Calculated properties

Compound  Symmetry  System  Theory  Remark  Result
beta-Si₃N₄  P6₃/m, hexagonal  complex formed by substitutional P on the Si site and substitutional B on the Si site  HSE06  some electrons of B_Si–P_Si(-4) may be the host's own; B_Si–P_Si(-4) may not be converged  metastable charge-state transition level (−3/−4) referenced to the VBM 5.58 eV; metastable charge-state transition level (−3/−4) under the CBM 0.20 eV
monoclinic Ga₂O₃  -  complex formed by an O self-interstitial and substitutional F on the O site  HSE06  the host may rearrange around F_O–O_i(+1); F_O–O_i(0) has rearranged away from the named sites  metastable charge-state transition level (+1/0) referenced to the VBM 2.49 eV; metastable donor ionization energy (+1/0) 1.70 eV
alpha-Al₂O₃  -  complex formed by substitutional Y on the Al site and substitutional N on the O site  PBE0  -  metastable charge-state transition level (+2/+1) referenced to the VBM 1.46 eV